Calculated properties

Compound; Symmetry; Case; Method; Result
CaInF6; Fm-3m; -; r²SCAN; lowest zone-center optical phonon frequency (negative if imaginary) 27.54 cm^-1
MgZn2O3; I-4m2, tetragonal; -; GGA-PBEsol; "lowest zone-center optical phonon frequency (negative if imaginary) 115.6 cm^-1; Tr(κ_L)/3 at room temperature 30.99 W/(m K); κ_L (⊥ c, 300 K) 33.85 W/(m K); isotopically pure lattice thermal conductivity κ_pure at room temperature, averaged over x, y and z 33.47 W/(m K)"
MgZnS2; I-42d; +3% uniaxial strain along [110], other dimensions held; HSE; lowest zone-center optical phonon frequency (negative if imaginary) 105.2 cm^-1
Ti2WPt; Fm-3m, cubic; -; PET-OMat-S (machine-learned potential); lowest zone-center optical phonon frequency (negative if imaginary) 153.2 cm^-1
CaO3; Aea2, orthorhombic; -; SevenNet-0+D3(BJ) (machine-learned potential); lowest zone-center optical phonon frequency (negative if imaginary) 117.9 cm^-1
LiI; P-3m1, trigonal; uniaxially strained by +1% along [1-100], zero transverse strain; r2SCAN+D3(BJ); lowest zone-center optical phonon frequency (negative if imaginary) 47.13 cm^-1
C5P4; R3c, rhombohedral; -; PET-OMAD-S+D3(BJ) (machine-learned potential); lowest zone-center optical phonon frequency (negative if imaginary) 11.77 cm^-1
BBr3; P63/m, hexagonal; at a pressure of 1 GPa; PET-OMAD-S+D3(BJ) (machine-learned potential); lowest zone-center optical phonon frequency (negative if imaginary) 46.30 cm^-1
Sr2Ti2Sb2OF2; I4/mmm; +2.25% biaxial strain in the (001) plane, other dimensions held; GGA-PBEsol; lowest zone-center optical phonon frequency (negative if imaginary) 68.49 cm^-1
Na2ZnSiSe4; I-42m, tetragonal; -; MACE-MPA-0 (machine-learned potential); lowest zone-center optical phonon frequency (negative if imaginary) -29.35 cm^-1
K2GaYO4; P2/m, monoclinic; with the lattice vectors of K2GaInO4; HSE; lowest zone-center optical phonon frequency (negative if imaginary) 105.0 cm^-1
Rh3Ir; Pm-3m; -; PET-OMat-S (machine-learned potential); lowest zone-center optical phonon frequency (negative if imaginary) 147.2 cm^-1
ZnTl2SiSe4; I-42m; -; GGA-PBEsol; lowest zone-center optical phonon frequency (negative if imaginary) 15.55 cm^-1
CaF2-type NiSi2; -; sheared by +4.5% between the [110] and [001] axes; LDA; lowest zone-center optical phonon frequency (negative if imaginary) 294.0 cm^-1
Nb3Cu2Al; P4/mmm, tetragonal; -; PET-OMat-S (machine-learned potential); lowest zone-center optical phonon frequency (negative if imaginary) 89.42 cm^-1
Sc2C; P-3m1, trigonal; -; PET-OMat-S (machine-learned potential); lowest zone-center optical phonon frequency (negative if imaginary) 198.3 cm^-1